[PBEsol+DMFT] cobalt sesquiselenide (Co2Se3) (R-3c): Sommerfeld coefficient γ = 6.110 mJ/(mol K²)